DFT results

Crystal  Space group  System  Functional  Transition level above valence band (+1/-1) [eV]  Transition level below conduction band (+1/-1) [eV]
MgScGaO4  No. 74  H interstitial  DFT-HSE06  4.34  0.44